First-principles data

r2SCAN meta-GGA run on cubic Tl₂SiF₆ (thallium(I) hexafluorosilicate) [Fm3̄m] finished: rms atomic displacement of thallium per Cartesian direction at 298 K = 0.178 Å, rms atomic displacement of silicon per Cartesian direction at 298 K = 0.154 Å, rms atomic displacement of fluorine per Cartesian direction at 298 K = 0.191 Å
r2SCAN with HSE06 band edges run on orthorhombic ordered Ba₁.₅Ca₀.₅Si [Ibam], substitutional Fe on the Ca site (remark: further charges may be stable) finished: charge-state transition level (+2/+1) referenced to the VBM = 0.20 eV, charge-state transition level (+2/+1) under the CBM = 0.15 eV
PET-OMat-S (machine-learned potential) run on rhombohedral KYCl₂Br₂ [R3m] finished: E_f = -2.12 eV atom⁻¹
r2SCAN+rVV10 with HSE06 band edges run on chalcostibite CuSbS2 [Pnma], Cu on Sb's site (remark: further charges may be stable) finished: charge-state transition level (−1/−2) referenced to the VBM = 0.20 eV, charge-state transition level (−1/−2) under the CBM = 1.42 eV, charge-state transition level (−2/−4) referenced to the VBM = 1.23 eV, charge-state transition level (−2/−4) under the CBM = 0.39 eV
r2SCAN meta-GGA run on monoclinic Ta₅Al₃ [C2/m] finished: N(EF) with SOC = 0.55 per eV per atom, cohesion energy calculated with SO coupling = 6.32 eV atom⁻¹
r2SCAN meta-GGA run on tetragonal MnNi₃ (1 0 0) [I4/mmm], thickness t = 7.0 Å (remark: not the ground state) finished: D(E) averaged from about 0.2 eV below to about 0.2 eV above EF = 0.760 states/eV per atom, spin polarization near the Fermi level = -47.78 %, maximum spin magnetic moment on a single atom = 4.025 μ_B
HSE06 hybrid DFT run on orthorhombic CaYCuS₃ [Pnma] finished: calculated energy band gap = 2.09 eV
r2SCAN meta-GGA run on rhombohedral CuInO₃ [R3m] finished: reflectance at 450 nm = 29 %, reflectance at 550 nm = 28 %, reflectance at 633 nm = 25 %, reflectance at 650 nm = 26 %
vdW-DF-cx run on Ni2P2O7 [C2/m], (110) surface, 5.0 Å film (remark: not the ground state) finished: E_vac − E_VBM = 6.32 eV
r2SCAN meta-GGA run on ZrPt7 [I4/mmm] finished: reflectance at 450 nm = 56 %, reflectance at 550 nm = 64 %, reflectance at 633 nm = 69 %, reflectance at 650 nm = 68 %
r2SCAN+rVV10 run on trigonal Cs₂Gd₂SeS₃ [P3m1] finished: E(VB) − E(VB−1) in the spin channel of the valence-band maximum = 0.00 eV
r2SCAN+rVV10 run on rhombohedral Bi(011̄2)/orthorhombic BiF₃(010) interface, fit 2 (remark: this method failed a lab check: work of separation) finished: interfacial work of separation = 0.324 J/m^2
r2SCAN + spin-orbit coupling run on CuScZrSe4 [Imma], holes (remark: The undoped crystal's own electrons and holes change the coefficient by 10 μV/K or more up to 10¹⁹ per cm³ at 300 K, up to 10²⁰ at 600 K and up to 10²⁰ at 900 K, and the second set's often at heavier doping and lower temperature too. Those values, of which some even have their sign reversed, hang on the overlap, and on giving electrons and holes the same relaxation time. r2SCAN can close a real gap. HSE06 gives these bands a gap of 0.31 eV) finished: Seebeck coefficient S at T = 600 K and doping concentration 1e+18 cm⁻³ = 1 μV/K, Seebeck coefficient S at T = 600 K and doping concentration 1e+19 cm⁻³ = 21 μV/K, Seebeck coefficient S at T = 600 K and doping concentration 1e+20 cm⁻³ = 134 μV/K, Seebeck coefficient S at T = 600 K and doping concentration 1e+21 cm⁻³ = 79 μV/K
r2SCAN meta-GGA run on trigonal CoNi₂InSb [P3m1] finished: c33 = 238.4 GPa, c44 = 56.32 GPa, Hill-averaged Poisson ratio = 0.326, vL (polycrystal) = 4.916 km/s, vt (polycrystal) = 2.499 km/s, elastic Debye temperature θD = 336.1 K
HSE06 hybrid DFT run on β-silicon nitride, defect pair of substitutional C on the Si site and substitutional O on the N site (remark: C_Si–O_N(-7) can rearrange into a lower defect; the host may rearrange around C_Si–O_N(-7); C_Si–O_N(-7) may not be converged; some electrons of C_Si–O_N(-7) may be the host's own) finished: metastable charge-state transition level (−6/−7) referenced to the VBM = 5.42 eV, metastable charge-state transition level (−6/−7) under the CBM = 0.35 eV
r2SCAN meta-GGA run on hexagonal Ti₄GeC₂S [P6̄m2] finished: e-ph resistivity at 300 K (I ∥ ab) = 30.32 micro-ohm cm, EPC constant λ = 0.417, electron MFP at 300 K = 5.800 nm
r2SCAN+rVV10 run on monoclinic Zn(C₂NF₃)₂(AsF₆)₂ [P2₁/c] finished: elastic stiffness C44 = 13.2 GPa, elastic stiffness C55 = 8.1 GPa, elastic stiffness C66 = 9.6 GPa, elastic stiffness C15 = 8.0 GPa, elastic stiffness C25 = 0.7 GPa, elastic stiffness C35 = -2.9 GPa
r2SCAN+rVV10 run on trigonal YSb₄Te₇ [P3̄m1] finished: first-neighbor distance r(Sb–Te) = 2.95 Å, first-neighbor distance r(Y–Te) = 3.08 Å
HSE06 + spin-orbit coupling run on tetragonal PbZr₃O₈ [I4̄2m], hole transport finished: Seebeck coefficient S at T = 900 K and doping concentration 1e+18 cm⁻³ = 863 μV/K, Seebeck coefficient S at T = 900 K and doping concentration 1e+19 cm⁻³ = 665 μV/K, Seebeck coefficient S at T = 900 K and doping concentration 1e+20 cm⁻³ = 468 μV/K, Seebeck coefficient S at T = 900 K and doping concentration 1e+21 cm⁻³ = 278 μV/K
r2SCAN+U run on monoclinic Ni₂PtF₈ [C2/m] finished: magnitude of the spin contribution to the nickel magnetic moment in the presence of SOC = 1.73 μ_B
r2SCAN meta-GGA run on orthorhombic Cu₅AuGe [Cmmm] finished: principal EFG component Vzz at the Ge site = 5.89 ×10²¹ V/m², asymmetry parameter η of the Ge EFG tensor = 0.18, Ge NQCC (absolute value) = 27.9 MHz, highest nuclear quadrupole resonance frequency of germanium = 4.64 MHz
r2SCAN+rVV10 run on orthorhombic K₃AlSb₂ [Ibam] finished: energy above the ground-state hull = 0.0 meV per atom, cohesion energy = 2.58 eV atom⁻¹, crystal density = 2.91 g/cm^3, formation enthalpy with spin-orbit coupling = -0.564 eV atom⁻¹
r2SCAN + spin-orbit coupling run on InAl7N8 [Cm] finished: hole-band spin splitting = 0.00 meV, spin-splitting parameter α of the valence band = 0.08 eV Å, spin splitting of the conduction band = 0.00 meV
r2SCAN meta-GGA run on Ag3SbSe3 [P21/c], 121Sb Mössbauer spectrum finished: antimony isomer shift referenced to InSb = -4.37 mm/s, Mössbauer quadrupole coupling of antimony = 9.48 mm/s, principal EFG component Vzz at the Sb site = -21.6 ×10²¹ V/m², asymmetry parameter η of the Sb EFG tensor = 0.26
r2SCAN meta-GGA run on Nb3RuB7 [Cmcm] finished: bare intraband plasma frequency ħω_p = 3.89 eV, lowest of the three principal unscreened plasma energies = 3.46 eV, lowest plasmon energy = 23.72 eV, −ε′/ε″ (633 nm) = 0.32, solar absorptance at zero transmittance = 35 %, daylight transmittance of a 10 nm film = 18 %
r2SCAN+U run on YVO3 [Imma] finished: mean V spin magnetic moment including the spin polarization it induces = 2 μ_B
r2SCAN+rVV10 run on orthorhombic RbAuPuTe₃ [Cmcm] finished: principal EFG component Vzz at the Rb site = 0.83 ×10²¹ V/m², asymmetry parameter η of the Rb EFG tensor = 0.55, Rb NQCC (absolute value) = 2.68 MHz, highest nuclear quadrupole resonance frequency of rubidium = 1.40 MHz
r2SCAN with HSE06 band edges run on tetragonal AgCd₂AlS₄ [I4̄2m], substitutional Fe on the Al site, in the growth limit that most favours this defect finished: energy of defect formation with the Fermi level at the gap centre = 0.38 eV
r2SCAN meta-GGA run on tetragonal Rh₂TiSn [I4/mmm] (remark: metallic, and in good metals electrons carry most of the heat) finished: electronic thermal conductivity at 300 K from the Wiedemann–Franz law (PBEsol) = 17 W/m-K, K/μ = 2.62, longitudinal wave velocity = 5.54 km/s, transverse sound velocity = 2.79 km/s, Debye-averaged speed of sound = 3.13 km/s, Debye temperature = 373 K, minimum lattice thermal conductivity = 0.99 W/m-K
r2SCAN meta-GGA run on La3FeAlS7 [P63], at 300 K finished: lattice heat conductivity = 0.93 W/m-K, lattice contribution to thermal conductivity in the isotopically pure limit = 0.94 W/m-K, phonon thermal conductivity for a grain size of 100 nm = 0.76 W/m-K, lattice component of thermal diffusivity = 0.56 mm²/s, constant-volume heat capacity = 1.66 MJ/(m³ K), heat-capacity-weighted mean anharmonic linewidth relative to frequency (%) = 5.1
r2SCAN+rVV10 run on monoclinic Ca₆TeSe₅ [C2/m], at T = 600 K finished: lattice heat conductivity = 3.8 W/m-K, lattice contribution to thermal conductivity in the isotopically pure limit = 3.9 W/m-K, phonon thermal conductivity for a grain size of 100 nm = 2.6 W/m-K, lattice component of thermal diffusivity = 2.5 mm²/s, constant-volume heat capacity = 1.53 MJ/(m³ K), heat-capacity-weighted mean anharmonic linewidth relative to frequency (%) = 2.6
r2SCAN+rVV10 shifted to the HSE06 gap run on tetragonal C₉H₂₀Br₅N [I4̄] finished: refractive index extrapolated to infinite wavelength = 1.78, high-frequency dielectric constant = 3.18, index of refraction n for 589 nm light = 1.84, birefringence Δn at long wavelengths = 0.031, double refraction for 589 nm light = 0.041, constringence = 18